First-principles data

Calculations on tetragonal CdFe2Y3 (space group No. 123) with r2SCAN (remark: doubtful: it relaxed to a cell whose proportions differ from the given one's by over 8%) yield a cell volume V (Z = 1) of 137.4 Å³. Calculations on Cr2MnGe (space group P21/m) with r2SCAN yield a volume of the conventional unit cell of 116.8 Å³ and a number of formula units Z of 2.